Calculated properties

GGA-PBE predicts that Tl$_{2}$RaF$_{4}$ (I4/mmm, No. 139) has a unit cell volume of 355.9 Å³ and a number of formula units Z of 2.